Simulation summary

DFT (PBE) predicts that V₃OsBe₃ (P6mm) has a unit-cell volume of 79.17 Å³, a number of atoms in the cell of 7 and a volume per atom of 11.31 Å³.